{"compound": "W₆V₃Nb₂", "space_group": "C2/m", "method": "DFT (r2SCAN)", "energy above hull [meV/atom]": 40, "cohesive energy [eV/atom]": 6.84, "states at Fermi level [per eV per atom]": 0.59, "unenhanced Sommerfeld coefficient [mJ/(mol K²)]": 15.3, "density [g/cm³]": 13.99, "formation energy with spin-orbit coupling [eV/atom]": -0.034}
{"compound": "AlCoIrTi", "space_group": "P4mm", "method": "PBEsol+DMFT", "electronic heat capacity coefficient γ [mJ/(mol K²)]": 6.904}